Simulation summary

formula; symmetry; theory; result
RbY₃S₄; R3̄m, no. 166; r²SCAN; "ρph(300 K) along the best-conducting direction (r2SCAN) 56.28 uOhm cm; ratio of the largest to the smallest principal resistivity calculated with r2SCAN 9.02; phonon contribution to the resistivity at 77 K (Ziman formula, r2SCAN meta-GGA) 14.35 uOhm cm; r2SCAN phonon-limited TCR at room temperature 0.36 % per K; Drude relaxation time at room temperature 5.4 fs; plasma energy ħω_p (r2SCAN) 3.36 eV"
TiMoS2; P-6m2; r²SCAN; "ρph(300 K) along the best-conducting direction (r2SCAN) 27.60 uOhm cm; ratio of the largest to the smallest principal resistivity calculated with r2SCAN 1.69; phonon contribution to the resistivity at 77 K (Ziman formula, r2SCAN meta-GGA) 5.55 uOhm cm; r2SCAN phonon-limited TCR at room temperature 0.38 % per K; τ_Drude (300 K, r2SCAN) 6.1 fs; plasma energy ħω_p (r2SCAN) 4.61 eV"